DFT results

With r²SCAN+rVV10 with HSE06 band edges, we obtain for I-42d CuAlSe<sub>2</sub>(110) grown on Fd-3m Si(110) (remark: not checked against measurements) a band offset VBM(CuAlSe<sub>2</sub>) − VBM(Si) of -0.78 eV. With DFT-r2SCAN, we obtain for tetragonal Au<sub>2</sub>BiTb<sub>5</sub> (#140) a total DOS at the Fermi energy calculated with SOC of 0.84 per eV per atom.